Calculated properties

| Formula | Symmetry | System | Theory | Unpaired electron count at charge 0 | Unpaired electron count at charge -1 |
|---|---|---|---|---|---|
| AgCu2TaSe4 | P-42m | Cu vacancy | r2SCAN+rVV10 with HSE06 band edges | 1 | 0.00 |